Q: What does r²SCAN give for Co2Ge2Y (I4/mmm)?
A: The formation energy from the elements is -0.56 eV atom⁻¹.

Task: estimate the GGA-PBE result for Cs3LiPb4 (Cmcm).
Answer: formation energy from the elements -0.25 eV atom⁻¹